Computed values

When Nb1 Sn6 V5 Y1 in Cmm2 is calculated with r²SCAN, the cell volume (26 atoms) is 493.2 Å³.

When Ca1 Pd6 Y1 in P-6m2 is calculated with r²SCAN, the unit cell volume (Z = 1) is 138.4 Å³ and the volume per atom is 17.30 Å³.

When C3 Hf4 N1 in C2/m is calculated with r²SCAN, the volume of the conventional unit cell is 196.5 Å³ and the number of formula units Z is 2.

When C4H4O4Br2 in C2/c is calculated with r2SCAN+rVV10, the cell volume (56 atoms) is 677.6 Å³.